First-principles data

Q: What does r2SCAN give for TiNbC2 in I41/amd?
A: The N(E) within ~0.2 eV of E_F is 0.276 states/eV per atom, the Hill shear modulus is 219.2 GPa, the E_Hill is 525.4 GPa, the elastic stiffness coefficient c11 is 634.0 GPa, the elastic stiffness coefficient c12 is 119.5 GPa and the elastic stiffness coefficient c13 is 123.3 GPa.

Q: What does PBE give for rock-salt HfC in Fm-3m?
A: The N(E) within ~0.2 eV of E_F is 0.141 states/eV per atom.

Task: estimate the r2SCAN result for BaSn in Cmcm.
Answer: N(E) within ~0.2 eV of E_F 0.287 states/eV per atom, average v_F 3.542 10⁵ m/s, direction-averaged Drude plasma frequency 1.634 eV and direction-averaged resistivity scaling figure of merit (ρ_0λ) 83.21 10⁻¹⁶ Ω m²

Task: estimate the rSCAN result for B2 CaTl.
Answer: N(E) within ~0.2 eV of E_F 0.428 states/eV per atom and average v_F 10.30 10⁵ m/s

Q: What does LDA give for ScAuGe in P63mc (-1% biaxial strain in the (0001) plane) (remark: doubtful)?
A: The N(E) within ~0.2 eV of E_F is 0.183 states/eV per atom.

Q: What does PBE give for nickel carbide in P6322?
A: The N(E) within ~0.2 eV of E_F is 0.662 states/eV per atom.

Q: What does r2SCAN give for Ta3AlC in Pm-3m?
A: The N(E) within ~0.2 eV of E_F is 1.270 states/eV per atom.

Q: What does r2SCAN give for Ag2InSn in P4/mmm?
A: The N(E) within ~0.2 eV of E_F is 0.317 states/eV per atom, the average v_F is 11.92 10⁵ m/s, the direction-averaged Drude plasma frequency is 8.489 eV, the in-plane Drude plasma frequency is 8.720 eV, the bare c-axis plasma frequency ω_p,c is 8.008 eV and the direction-averaged resistivity scaling figure of merit (ρ_0λ) is 9.492 10⁻¹⁶ Ω m².

Task: estimate the AM05 result for LaPt5 in P6/mmm (on the lattice of LaZn5).
Answer: N(E) within ~0.2 eV of E_F 0.722 states/eV per atom

Q: What does MS2 give for ordered Zr0.25Hf0.75C in Pmmm?
A: The N(E) within ~0.2 eV of E_F is 0.133 states/eV per atom.

Q: What does PBEsol give for L12 NbRh3?
A: The N(E) within ~0.2 eV of E_F is 0.551 states/eV per atom, the average v_F is 5.359 10⁵ m/s, the Hill shear modulus is 164.7 GPa, the E_Hill is 413.8 GPa, the elastic stiffness coefficient c11 is 444.9 GPa and the elastic stiffness coefficient c12 is 201.5 GPa.

Task: estimate the PBE result for Hf2Si in I4/mcm (on the lattice of Ta2Si).
Answer: N(E) within ~0.2 eV of E_F 0.402 states/eV per atom

Task: estimate the PBEsol result for hcp cadmium (remark: doubtful).
Answer: N(E) within ~0.2 eV of E_F 0.224 states/eV per atom

Q: What does PBE+SOC give for ordered Ta0.5Nb0.5W in F-43m?
A: The N(E) within ~0.2 eV of E_F is 0.695 states/eV per atom and the average v_F is 6.602 10⁵ m/s.

Task: estimate the PBEsol result for Sb3Al2N2P3 in R3m (at 2.5 GPa).
Answer: N(E) within ~0.2 eV of E_F 0.281 states/eV per atom

Q: What does r2SCAN+D4 give for copper(II) iodide in P4/mmm (remark: doubtful)?
A: The N(E) within ~0.2 eV of E_F is 0.516 states/eV per atom.

Task: estimate the LDA result for TiTa3 in Cmmm (on the lattice of TiMo3).
Answer: N(E) within ~0.2 eV of E_F 1.427 states/eV per atom and average v_F 3.949 10⁵ m/s

Q: What does LAK give for yttrium hexaboride in Pm-3m (+4.5% biaxial strain in the (001) plane)?
A: The N(E) within ~0.2 eV of E_F is 0.129 states/eV per atom.

Task: estimate the BLYP result for Ti2CN in R3m.
Answer: N(E) within ~0.2 eV of E_F 0.473 states/eV per atom and average v_F 3.541 10⁵ m/s

Task: estimate the r2SCAN result for δ-Pd2Al3 in P-3m1.
Answer: N(E) within ~0.2 eV of E_F 0.215 states/eV per atom, direction-averaged Drude plasma frequency 5.892 eV, in-plane Drude plasma frequency 6.308 eV, bare c-axis plasma frequency ω_p,c 4.955 eV, direction-averaged resistivity scaling figure of merit (ρ_0λ) 14.63 10⁻¹⁶ Ω m² and basal-plane ρλ 12.88 10⁻¹⁶ Ω m²

Task: estimate the LDA result for Ta3Ru2Ga in P4/mmm.
Answer: N(E) within ~0.2 eV of E_F 0.679 states/eV per atom

Task: estimate the PBE result for TiHfCN in P4/mmm.
Answer: N(E) within ~0.2 eV of E_F 0.290 states/eV per atom and average v_F 6.772 10⁵ m/s

Task: estimate the PBE+D3(BJ) result for copper(II) chloride in Fm-3m.
Answer: N(E) within ~0.2 eV of E_F 1.566 states/eV per atom, average v_F 1.695 10⁵ m/s and energy relative to the R-3m phase 382.4 meV per atom

Q: What does PBEsol give for Au5Sn in R32 (+1.6% uniaxial strain along [0001])?
A: The N(E) within ~0.2 eV of E_F is 0.244 states/eV per atom, the direction-averaged Drude plasma frequency is 5.961 eV, the in-plane Drude plasma frequency is 6.386 eV, the bare c-axis plasma frequency ω_p,c is 5.005 eV, the direction-averaged resistivity scaling figure of merit (ρ_0λ) is 13.74 10⁻¹⁶ Ω m² and the basal-plane ρλ is 11.80 10⁻¹⁶ Ω m².

Task: estimate the vdW-DF-cx result for a 2D sheet of zinc thioaluminate (two layers, parallel, S over Al).
Answer: N(E) within ~0.2 eV of E_F 0.103 states/eV per atom

Task: estimate the PBEsol result for B2 RuZr in Pm-3m.
Answer: N(E) within ~0.2 eV of E_F 0.313 states/eV per atom, average v_F 6.797 10⁵ m/s, Hill shear modulus 86.55 GPa, E_Hill 226.8 GPa, elastic stiffness coefficient c11 358.7 GPa and elastic stiffness coefficient c12 119.7 GPa

Q: What does revPBE give for ZrTaCN in P3m1?
A: The N(E) within ~0.2 eV of E_F is 0.220 states/eV per atom and the average v_F is 4.895 10⁵ m/s.

Q: What does PBE give for TiAlAs2 in P-4m2?
A: The N(E) within ~0.2 eV of E_F is 0.787 states/eV per atom, the average v_F is 2.015 10⁵ m/s, the spin polarization near the Fermi level is 82.72 %, the maximum atom-resolved spin moment is 0.731 Bohr magnetons, the direction-averaged Drude plasma frequency is 2.165 eV and the in-plane Drude plasma frequency is 2.299 eV.

Q: What does LAK give for cobalt aluminide in Pm-3m (on the lattice of IrAl)?
A: The N(E) within ~0.2 eV of E_F is 0.744 states/eV per atom, the average v_F is 4.125 10⁵ m/s, the spin polarization near the Fermi level is -36.68 % and the maximum atom-resolved spin moment is 0.936 Bohr magnetons.

Task: estimate the LDA result for fcc calcium.
Answer: N(E) within ~0.2 eV of E_F 1.303 states/eV per atom, average v_F 3.400 10⁵ m/s, direction-averaged Drude plasma frequency 3.810 eV and direction-averaged resistivity scaling figure of merit (ρ_0λ) 11.70 10⁻¹⁶ Ω m²

Q: What does r2SCAN give for CaF2-type PtGa2?
A: The N(E) within ~0.2 eV of E_F is 0.355 states/eV per atom, the average v_F is 11.34 10⁵ m/s, the direction-averaged Drude plasma frequency is 8.477 eV and the direction-averaged resistivity scaling figure of merit (ρ_0λ) is 8.115 10⁻¹⁶ Ω m².

Task: estimate the PBEsol result for the (001) surface of Cr3Se4 in C2/m (11.2 Å film).
Answer: N(E) within ~0.2 eV of E_F 0.432 states/eV per atom, spin polarization near the Fermi level 44.89 % and maximum atom-resolved spin moment 3.161 Bohr magnetons